DFT results

film of Pm-3m ScPt(110) on P4/nmm BiOCl(001)
functional: r2SCAN+rVV10
shortest nearest-neighbor distance across the interface: 2.62 angstrom